DFT results

Calculations on K2Hf(PO4)2 (#147) with r2SCAN meta-GGA yield a K0 of 44 GPa.
With r2SCAN meta-GGA, we obtain for Zn3InSi (I4mm) a ΔEf of 0.12 eV/atom.
Calculations on IrGa4Al (#140) with r2SCAN meta-GGA yield a magnetic moment per atom of 0.00 Bohr magnetons per atom.
Calculations on In3AlN3As (Pm) (-1.2% biaxial strain in the (100) plane) with PET-OMat-S+D3(BJ) (machine-learned potential) yield an elastic strain energy of 3.599 meV per atom and an average in-plane stress (tensile positive) of -2.779 GPa.
With DFT-LDA, we obtain for Hg2C2P3N (P21) an effective mass of electrons of 0.43 mₑ.
Calculations on Y5IrZn4 (#123) with r2SCAN meta-GGA yield a lightness (L*) of 74, a CIELAB a* of 1, a CIE b* of 1 and a C* (CIELAB color) of 2.
With r2SCAN meta-GGA, we obtain for PdPt14Cu (Amm2) a maximum ρλ over the transport axes of 11.2 ×10⁻¹⁶ Ω m².
With vdW-DF-cx, we obtain for SrMgAg2Si2 (#164) a density of states within about 0.2 eV of the Fermi energy of 0.400 states/eV per atom.
With r2SCAN+rVV10, we obtain for Nb2Te (P4/nmm) a DOS at the Fermi level (SOC included) of 0.77 per eV per atom.
With r2SCAN+rVV10, we obtain for C28H40O2 (#2) a stiffness matrix element C11 of 18.1 GPa, a stiffness matrix element C12 of 12.3 GPa, a stiffness matrix element C13 of 4.5 GPa, a stiffness matrix element C22 of 21.0 GPa, a stiffness matrix element C23 of 2.0 GPa and a stiffness matrix element C33 of 22.6 GPa.
With r2SCAN meta-GGA, we obtain for Cs5KCd2O4(NO3)2 (#2) a ΔEf of -1.13 eV/atom.
With r2SCAN meta-GGA, we obtain for CaFeP (#129) a mean local plus induced spin moment per Fe atom of 2.96 μB.